Task: estimate the DFT-r2SCAN result for Ni₂PtCu (space group Cmmm).
Answer: interband ε2 at 3 eV 11 and interband ε2 at 5 eV 5.0

Task: estimate the DFT-r2SCAN result for La3CuGa10 (space group Pmmm).
Answer: interband ε2 at 0.5 eV 44, interband ε2 at 0.75 eV 36, interband ε2 at 1 eV 35, interband ε2 at 1.25 eV 33, interband ε2 at 1.5 eV 32 and interband ε2 at 2 eV 25

Task: estimate the DFT-r2SCAN result for ScZr₄Se₈ (space group R3̄m).
Answer: interband ε2 at 0.5 eV 7.2, interband ε2 at 0.75 eV 5.6, interband ε2 at 1 eV 1.6, interband ε2 at 1.25 eV 1.6, interband ε2 at 1.5 eV 4.0 and interband ε2 at 2 eV 6.9

Task: estimate the DFT-r2SCAN result for TiPdPtCu (space group F-43m).
Answer: interband ε2 at 3 eV 16 and interband ε2 at 5 eV 9.1

Q: What does DFT-r2SCAN give for Ti₄SnC₂Sb (space group P6̄m2)?
A: The interband ε2 at 0.5 eV is 52, the interband ε2 at 0.75 eV is 49, the interband ε2 at 1 eV is 34, the interband ε2 at 1.25 eV is 25, the interband ε2 at 1.5 eV is 20 and the interband ε2 at 2 eV is 15.

Task: estimate the DFT-r2SCAN result for Ti₅TaFe₄ (space group P4/mmm).
Answer: interband ε2 at 3 eV 30 and interband ε2 at 5 eV 11

Task: estimate the DFT-r2SCAN result for Y₂AlSnC (space group P4/mmm).
Answer: interband ε2 at 3 eV 13 and interband ε2 at 5 eV 7.0

Task: estimate the DFT-r2SCAN result for TiPdPtZn (space group F4̄3m).
Answer: interband ε2 at 3 eV 14 and interband ε2 at 5 eV 9.1

Task: estimate the DFT-r2SCAN result for Ag₃Au₂Ga₃ (space group Cmcm).
Answer: interband ε2 at 3 eV 9.5 and interband ε2 at 5 eV 4.4

Task: estimate the DFT-r2SCAN result for VCrB (space group Pnma).
Answer: interband ε2 at 0.5 eV 78, interband ε2 at 0.75 eV 51, interband ε2 at 1 eV 40, interband ε2 at 1.25 eV 33, interband ε2 at 1.5 eV 32 and interband ε2 at 2 eV 28

Q: What does DFT-r2SCAN give for Ba₂Ag₃Zn₄Sn (space group P4̄m2)?
A: The interband ε2 at 3 eV is 6.3 and the interband ε2 at 5 eV is 4.5.

Task: estimate the DFT-r2SCAN result for Ta₅W₄Rh (space group P4/mmm).
Answer: interband ε2 at 3 eV 17 and interband ε2 at 5 eV 19

Task: estimate the DFT-r2SCAN result for Y₄GaSeS₂ (space group P2/m).
Answer: interband ε2 at 0.5 eV 20, interband ε2 at 0.75 eV 19, interband ε2 at 1 eV 18, interband ε2 at 1.25 eV 14, interband ε2 at 1.5 eV 11 and interband ε2 at 2 eV 8.9

Task: estimate the DFT-r2SCAN result for PaRuIn (space group C2/m).
Answer: interband ε2 at 0.5 eV 45, interband ε2 at 0.75 eV 33, interband ε2 at 1 eV 33, interband ε2 at 1.25 eV 28, interband ε2 at 1.5 eV 27 and interband ε2 at 2 eV 18

Q: What does DFT-r2SCAN give for CeLu₃Ru₃ (space group R3m)?
A: The interband ε2 at 0.5 eV is 36, the interband ε2 at 0.75 eV is 33, the interband ε2 at 1 eV is 34, the interband ε2 at 1.25 eV is 29, the interband ε2 at 1.5 eV is 27 and the interband ε2 at 2 eV is 25.

Task: estimate the DFT-r2SCAN result for Y₂ZrAu₆ (space group C2/m).
Answer: interband ε2 at 3 eV 11 and interband ε2 at 5 eV 10

Q: What does DFT-r2SCAN give for TiFeNi2 (space group P4/mmm)?
A: The interband ε2 at 0.5 eV is 24, the interband ε2 at 0.75 eV is 31, the interband ε2 at 1 eV is 28, the interband ε2 at 1.25 eV is 32, the interband ε2 at 1.5 eV is 41 and the interband ε2 at 2 eV is 43.

Q: What does DFT-r2SCAN give for Mn₂Co₂NiPtGa₂ (space group P4̄m2)?
A: The interband ε2 at 0.5 eV is 21, the interband ε2 at 0.75 eV is 10, the interband ε2 at 1 eV is 7.6, the interband ε2 at 1.25 eV is 8.1, the interband ε2 at 1.5 eV is 9.8 and the interband ε2 at 2 eV is 20.

Task: estimate the DFT-r2SCAN result for MnRhSn (space group P63/mmc).
Answer: interband ε2 at 3 eV 10 and interband ε2 at 5 eV 8.9

Q: What does DFT-r2SCAN give for AgAl₂ (space group P3̄m1)?
A: The interband ε2 at 3 eV is 12 and the interband ε2 at 5 eV is 2.4.

Task: estimate the DFT-r2SCAN result for TaVPd (space group P4/nmm).
Answer: interband ε2 at 0.5 eV 26, interband ε2 at 0.75 eV 34, interband ε2 at 1 eV 31, interband ε2 at 1.25 eV 32, interband ε2 at 1.5 eV 34 and interband ε2 at 2 eV 29

Task: estimate the DFT-r2SCAN result for Tm₄Os₇Ge₆ (space group Im3̄m).
Answer: interband ε2 at 3 eV 12 and interband ε2 at 5 eV 13

Q: What does DFT-r2SCAN give for Co₂Pt₃Cu (space group P4/mmm)?
A: The interband ε2 at 3 eV is 14 and the interband ε2 at 5 eV is 5.5.

Q: What does DFT-r2SCAN give for La₂Pt₃GaSn₄ (space group P4̄m2)?
A: The interband ε2 at 0.5 eV is 60, the interband ε2 at 0.75 eV is 26, the interband ε2 at 1 eV is 25, the interband ε2 at 1.25 eV is 21, the interband ε2 at 1.5 eV is 22 and the interband ε2 at 2 eV is 17.

Task: estimate the DFT-r2SCAN result for YPtCuGa₂ (space group P4/nmm).
Answer: interband ε2 at 3 eV 8.0 and interband ε2 at 5 eV 7.9

Q: What does DFT-r2SCAN give for Ir4Au2B3 (space group Amm2)?
A: The interband ε2 at 0.5 eV is 41, the interband ε2 at 0.75 eV is 40, the interband ε2 at 1 eV is 34, the interband ε2 at 1.25 eV is 27, the interband ε2 at 1.5 eV is 22 and the interband ε2 at 2 eV is 17.

Q: What does DFT-r2SCAN give for LaYCuSi₃ (space group Fmmm)?
A: The interband ε2 at 3 eV is 14 and the interband ε2 at 5 eV is 8.5.

Q: What does DFT-r2SCAN give for Cu₆Zn₂Ga (space group C2/m)?
A: The interband ε2 at 3 eV is 9.7 and the interband ε2 at 5 eV is 6.5.

Task: estimate the DFT-r2SCAN result for ZrTi₂Ga (space group P4/mmm).
Answer: interband ε2 at 3 eV 13 and interband ε2 at 5 eV 8.6

Q: What does DFT-r2SCAN give for Ni₃AuGe₆ (space group R3̄m)?
A: The interband ε2 at 0.5 eV is 68, the interband ε2 at 0.75 eV is 41, the interband ε2 at 1 eV is 31, the interband ε2 at 1.25 eV is 31, the interband ε2 at 1.5 eV is 31 and the interband ε2 at 2 eV is 26.

Task: estimate the DFT-r2SCAN result for Gd2AlGe2 (space group C2/c).
Answer: interband ε2 at 0.5 eV 36, interband ε2 at 0.75 eV 32, interband ε2 at 1 eV 29, interband ε2 at 1.25 eV 25, interband ε2 at 1.5 eV 22 and interband ε2 at 2 eV 18

Task: estimate the r2SCAN+rVV10 result for Bi3Te2Se (space group P-3m1).
Answer: interband ε2 at 3 eV 20 and interband ε2 at 5 eV 2.6